DFT results

1. CaMnS2O8 [C2/m]: CHGNet 0.3.0 (machine-learned potential) volume of the unit cell (Z = 2) 323.2 Å³
2. CaIrSi [P4/nmm]: r2SCAN meta-GGA volume of the unit cell (6 atoms) 118.0 Å³
3. Fe3Ni3Si2 [Pmmm]: r2SCAN meta-GGA volume of the unit cell 88.00 Å³, number of atoms in the cell 8, volume per atom 11.00 Å³
4. Ca3Sb2S4Te2 [R-3m]: HSE06+D3(BJ) volume of the unit cell (hexagonal axes) 818.1 Å³, number of formula units Z 3
5. Ca2ZrO3 [P4/mmm]: r2SCAN meta-GGA volume of the unit cell 95.94 Å³, number of formula units Z 1
6. HgNi [Pm-3m]: HSE06 hybrid DFT volume of the unit cell (2 atoms) 30.14 Å³
7. Ga2Al2NAs3 [Cm]: DFT (PBE) volume of the unit cell 322.5 Å³, number of formula units Z 2, volume per atom 20.15 Å³
8. Hf4Fe3Ir [P4/mmm]: HSE12s (remark: doubtful) volume of the unit cell 144.7 Å³, number of formula units Z 1
9. Cu4AlP2 [Cm]: r2SCAN+rVV10 volume of the unit cell (14 atoms) 209.6 Å³
10. VSe4I [C2/c]: r2SCAN+rVV10 volume of the unit cell (Z = 4) 661.4 Å³
11. Ga23Sn2As23 [Pmm2]: r2SCAN meta-GGA volume of the unit cell 1116 Å³, number of formula units Z 1, volume per atom 23.26 Å³
12. α-Sn [Fd-3m]: DFT (PBE) volume of the unit cell 294.5 Å³, number of atoms in the cell 8
13. TaNb2C3 [R32]: PET-MAD-S 1.6 (machine-learned potential) volume of the unit cell (hexagonal axes) 209.6 Å³, number of atoms in the cell 18
14. CdGaAsS [R3m]: r2SCAN meta-GGA volume of the unit cell (hexagonal axes, Z = 3) 287.4 Å³
15. EuMn2Bi2 [P-3m1]: DFT (PBEsol) (remark: not the ground state) volume of the unit cell (5 atoms) 135.4 Å³, volume per atom 27.09 Å³
16. RbK2GdF6 [C2/m]: r2SCAN meta-GGA volume of the unit cell (20 atoms) 409.6 Å³
17. SrNbWO6 [Pnma]: r2SCAN meta-GGA volume of the unit cell 965.5 Å³, number of atoms in the cell 72
18. ordered Hg0.4Zn0.6S0.8Se0.2 [I-4m2]: DFT (PBEsol) volume of the unit cell 442.5 Å³, number of atoms in the cell 20, volume per atom 22.12 Å³
19. ZrSe2 [Cmc21]: SevenNet-0+D3(BJ) (machine-learned potential) volume of the unit cell (Z = 4) 292.0 Å³
20. CdZn3STe3 [R3m]: DFT (PBEsol) volume of the unit cell (hexagonal axes) 647.4 Å³, number of formula units Z 3
21. Co3Ni2Si10 [C2/m]: r2SCAN meta-GGA volume of the unit cell 378.1 Å³, number of atoms in the cell 30, volume per atom 12.60 Å³
22. VAs2 [C2/m]: DFT-LDA volume of the unit cell 183.3 Å³, number of atoms in the cell 12
23. NbNi3Ge2 [P63/mmc]: SOGGA volume of the unit cell 150.9 Å³, number of formula units Z 2, volume per atom 12.58 Å³
24. Li7Be4Mo9Si14N36 [Amm2]: r2SCAN+rVV10 volume of the unit cell 1329 Å³, number of formula units Z 2